DFT results

Formula, Symmetry, Functional, Result
CuPt-ordered In₀.₅Ga₀.₅P, -, MACE-MPA-0+D3(BJ) (machine-learned potential), "unit cell volume (hexagonal axes, 12 atoms) 277.7 Å³; volume per atom 23.14 Å³"
YbScAs, "I4/mmm, no. 139", r²SCAN, unit cell volume 274.3 Å³; number of atoms in the cell 12
Cu₅Cr₂O₁₀, "P1̄, no. 2", r²SCAN, unit cell volume (17 atoms) 204.2 Å³
LaIr₃B₂, "P6/mmm, no. 191", PBEsol, unit cell volume (Z = 1) 82.02 Å³
Ga₅P₃As₂, "Imm2, no. 44", PET-MAD-S 1.6+D3(BJ) (machine-learned potential), unit cell volume 417.7 Å³; number of formula units Z 2
La₃YO, "Pm3̄m, no. 221", r²SCAN+rVV10, unit cell volume 137.8 Å³; number of formula units Z 1
titanium dioxide-II, "Pbcn, no. 60", r²SCAN, unit cell volume 122.6 Å³; number of atoms in the cell 12
Ta₃Rh₅, "Cmmm, no. 65", PBEsol, unit cell volume 240.6 Å³; number of formula units Z 2; volume per atom 15.04 Å³
TiRuTe, "F4̄3m, no. 216", vdW-DF3-opt1, unit cell volume 227.2 Å³; number of atoms in the cell 12; volume per atom 18.93 Å³
Na2Ba2SnO5, P-4m2, r²SCAN, unit cell volume 161.5 Å³; number of formula units Z 1
ScPd, "Pm3̄m, no. 221", BEEF-vdW, unit cell volume 36.90 Å³; number of atoms in the cell 2; volume per atom 18.45 Å³
La₃Ru₇, "R3̄m, no. 166", r²SCAN, unit cell volume (hexagonal axes) 1678 Å³; number of formula units Z 9; volume per atom 18.64 Å³
Li₄NpO₅, "I4/m, no. 87", HSE06, unit cell volume 194.8 Å³; number of formula units Z 2; volume per atom 9.740 Å³
Li2CrMoO4, Pmc21, r²SCAN+rVV10, unit cell volume (16 atoms) 142.2 Å³
ferroelectric orthorhombic zirconia, -, PBEsol, unit cell volume 134.6 Å³; number of formula units Z 4
Al₂SnSe, "I4̄2d, no. 122", r²SCAN-L, unit cell volume (Z = 4) 430.6 Å³